{"formula": "La6SeCl8", "sg": "R-3, No. 148", "xc": "r2SCAN+rVV10", "CIELAB lightness L*": 69, "CIE 1976 a* coordinate": -4, "b* value": 5, "CIELAB chroma": 6}
{"formula": "Sc3Cu2Ag3", "sg": "P-62m", "xc": "r²SCAN", "CIELAB lightness L*": 80, "CIE 1976 a* coordinate": -2, "b* value": 8, "CIELAB chroma": 8}
{"formula": "Ni7GaAs2", "sg": "I4/mmm, No. 139", "xc": "r²SCAN", "CIELAB lightness L*": 83, "CIE 1976 a* coordinate": -2, "b* value": 11, "CIELAB chroma": 11}
{"formula": "D022 VNi3", "xc": "r²SCAN", "CIELAB lightness L*": 88, "CIE 1976 a* coordinate": -2, "b* value": -1, "CIELAB chroma": 2}
{"formula": "Mg3NiGa3Ge2", "sg": "P-62m", "xc": "r²SCAN", "CIELAB lightness L*": 84, "CIE 1976 a* coordinate": 0.00, "b* value": 3, "CIELAB chroma": 3}
{"formula": "Y2Ni3PdGa4", "sg": "P-4m2, No. 115", "xc": "r²SCAN", "CIELAB lightness L*": 78, "CIE 1976 a* coordinate": 1, "b* value": 2, "CIELAB chroma": 2}
{"formula": "Hf4AgN2", "sg": "Cmcm, No. 63", "xc": "r²SCAN", "CIELAB lightness L*": 74, "CIE 1976 a* coordinate": 1, "b* value": 1, "CIELAB chroma": 2}
{"formula": "LaYAuSi3", "sg": "Fmmm, No. 69", "xc": "r²SCAN", "CIELAB lightness L*": 75, "CIE 1976 a* coordinate": 0.00, "b* value": 5, "CIELAB chroma": 5}